UNiRu2 (P4/mmm, #123), (112)-oriented surface; PET-MAD, on structures that it relaxed and DFT didn't (remark: on (112), next to Ru); energy barrier for H2(ads) dissociation from a machine learning force field (MLFF), with structures optimised by the same model: 0.03 eV; H2 dissociation TS energy from a machine-learning potential on structures it optimized: -0.61 eV